{"compound": "rhombohedral MgGe₂P₂Cl₂", "space_group": "R-3m", "system": "temperature: 300", "method": "r2SCAN+rVV10", "lattice contribution to the c-axis thermal conductivity at 300 K from Boltzmann transport theory at the r2SCAN level [W m⁻¹ K⁻¹]": 0.89}
{"compound": "triclinic C₁₆H₂₀B₂N₂", "space_group": "P-1", "method": "r2SCAN+D4", "volume [Å3/atom]": 8.9}
{"compound": "orthorhombic PbNa₂I₄", "space_group": "Cmmm", "method": "PBEsol+D3(BJ)", "remark": "doubtful", "harmonic average of the effective mass of holes over crystal directions [m_e]": 1.029}
{"compound": "rhombohedral RuAgF₆", "space_group": "R-3", "method": "r²SCAN", "splitting between the top valence band and the next same-spin band [eV]": 0.00}
{"compound": "orthorhombic TiBr₂I", "space_group": "Ama2", "method": "optPBE-vdW", "net spin moment [Bohr magnetons per atom]": 0.04}
{"compound": "tetragonal PtVNb₂", "space_group": "P4₂/mmc", "method": "r2SCAN+SOC", "magnetocrystalline anisotropy energy per unit volume [MJ/m³]": 1.91, "magnetocrystalline anisotropy energy [meV per magnetic atom]": 0.78}
{"compound": "tetragonal Al₃Ga₃Nb₂", "space_group": "P-4m2", "method": "r²SCAN", "Nb 4d electron count per atom (filled states)": 4.7, "occupied Nb 4d band centre relative to E_F [eV]": -2.47, "Ga 4s electron count per atom (filled states)": 0.9, "occupied Ga 4s band centre relative to E_F [eV]": -7.32, "Ga 4p electron count per atom (filled states)": 2.2, "occupied Ga 4p band centre relative to E_F [eV]": -4.08}
{"compound": "orthorhombic Ti₃WO₈", "space_group": "Immm", "system": "-2.4% biaxial strain in the (001) plane", "method": "r²SCAN", "volume [Å3/atom]": 10.4}
{"compound": "rhombohedral Tl₂YNaCl₆(11-20) slab", "space_group": "R-3", "system": "15.0 Å film", "method": "HSE", "calculated E_gap [eV]": 4.74}
{"compound": "monoclinic ScY₂Na₃Se₆", "space_group": "C2/m", "method": "r2SCAN+rVV10", "1D u_rms(Na) at 0 K [Å]": 0.072, "1D u_rms(Y) at 0 K [Å]": 0.041, "1D u_rms(Sc) at 0 K [Å]": 0.048, "1D u_rms(Se) at 0 K [Å]": 0.043}
{"compound": "orthorhombic ZnV₂O₁₀P₂", "space_group": "Fdd2", "method": "HSE", "largest sphere-integrated V moment magnitude [μB]": 0.73, "largest sphere-integrated O moment magnitude [μB]": 0.10}
{"compound": "Al4NAs3", "space_group": "Amm2", "method": "r²SCAN", "ΔE_f [eV/atom]": -0.59}
{"compound": "rhombohedral Ga₃Pu", "method": "r²SCAN", "bulk elastic modulus [GPa]": 75}
{"compound": "MoCrN", "space_group": "P4/nmm", "system": "on the lattice of NbCrN", "method": "HSE12s", "min. optical phonon freq. at Γ (imag. as negative) [1/cm]": 104.5}
{"compound": "monoclinic Ga₂S₃", "space_group": "Cc", "system": "point defect Gaᵢ, in the growth that favours it most", "method": "r2SCAN with HSE06 band edges", "remark": "further charges may be stable", "formation energy at the VBM for charge state -3 [eV]": 11.40}
{"compound": "HoTa2N4", "space_group": "Cmcm", "method": "r²SCAN", "modulus of rigidity [GPa]": 167, "tensile modulus [GPa]": 416}
{"compound": "L12 TiPt3", "space_group": "Pm-3m", "system": "In substituting for Pt, 4.17% In", "method": "r2SCAN+D3(BJ)", "density of states within about 0.4 eV of the Fermi energy [states/eV per atom]": 0.871}
{"compound": "orthorhombic InZn₂PN₄", "space_group": "Pmn2₁", "system": "inner-shell 2p3/2 electrons of Zn atoms", "method": "HSE", "core-level binding energy referenced to the VBM [eV]": 1017.15}
{"compound": "BaLaPd2Zn2", "space_group": "P-3m1", "method": "r²SCAN", "bulk elastic modulus [GPa]": 57}
{"compound": "hexagonal Mn₃Ba₅O₁₂Cl", "space_group": "P6₃/m", "method": "r2SCAN+U shifted to the HSE06 gap", "index of refraction at 589 nm for light polarized perpendicular to the c-axis": 1.97, "refractive index at 589 nm for light polarized along c": 1.98}
{"compound": "monoclinic SnCuCs₂TeSe₃", "space_group": "Cm", "method": "MACE-MPA-0 (machine-learned potential)", "min. optical phonon freq. at Γ (imag. as negative) [1/cm]": 26.18}
{"compound": "orthorhombic Tm₂PbS₄", "space_group": "Pnma", "method": "r²SCAN", "largest phonon frequency in the Brillouin zone [1/cm]": 344, "highest longitudinal-optic mode frequency at the Brillouin zone centre [1/cm]": 344, "average phonon frequency ⟨ω⟩ [1/cm]": 164, "equivalent Debye temperature for the first phonon frequency moment [K]": 315, "maximum phonon gap [1/cm]": 0, "zero-point energy (ZPE) [meV per atom]": 30.5}
{"compound": "monoclinic Sr₃Ge₂P₄", "space_group": "P2₁/c", "system": "at 300 K", "method": "r2SCAN+rVV10", "κ_L [W m⁻¹ K⁻¹]": 4.5, "κ_L (isotopically pure) [W m⁻¹ K⁻¹]": 4.6, "lattice thermal conductivity κ_L for 100 nm grains [W m⁻¹ K⁻¹]": 2.6, "phonon thermal diffusivity D_ph [mm²/s]": 3.0, "isochoric volumetric heat capacity [MJ/(m³ K)]": 1.52, "C_v-weighted anharmonic phonon linewidth as % of frequency": 1.1}
{"compound": "rhombohedral AlV₈Hf₃", "space_group": "R3m", "method": "r²SCAN", "density of states at the Fermi energy including spin-orbit interaction [per eV per atom]": 1.07, "cohesive energy E_c including the spin-orbit interaction [eV/atom]": 4.90}